Computed values

HSE06 run on NdO2 (space group C2/m) (remark: other calculations of this phase find no net moment) finished: total spin moment = 3.0 μB per formula unit
r2SCAN+rVV10 run on K2AgAs (space group Cmcm, orthorhombic) finished: total magnetic moment = 0.00 μB per formula unit
rev-vdW-DF2 run on alpha-niobium oxide phosphate finished: net magnetic moment per f.u. = 0.00 Bohr magnetons
GGA-PBEsol run on A15 V3Al finished: net magnetic moment = 0.40 μB per formula unit
r2SCANh run on MnF2 (manganous fluoride) (space group Pbcn, orthorhombic) finished: net moment = 0.00 μB/formula unit
r2SCAN+rVV10 run on CuHg3Se4 (space group I-42m) finished: magnetic moment = 0.00 μB per formula unit
r²SCAN run on CaAl2Si2-type BaMg2As2 finished: net magnetic moment = 0.00 μB/formula unit
LDA run on CrMn2Ni (space group P4/mmm, tetragonal) (remark: doubtful) finished: net magnetic moment = 4.55 μB per formula unit
GGA-PBE run on LiZnMn2Te4 (space group I-4, tetragonal) finished: net magnetic moment = 9.00 μB/formula unit
GGA-PBEsol run on CoCu2Al4 (space group R-3m, rhombohedral) (remark: another spin order may be lower) finished: net magnetic moment = 0.64 μB per formula unit
r²SCAN run on Ti2MnPt2CoAl2 (space group P-4m2, tetragonal) (remark: other calculations of this phase find no net moment) finished: magnetic moment = 1.96 μB per formula unit
r²SCAN run on RbInGeTe4 (space group I-4) finished: net moment per formula unit = 0.00 μB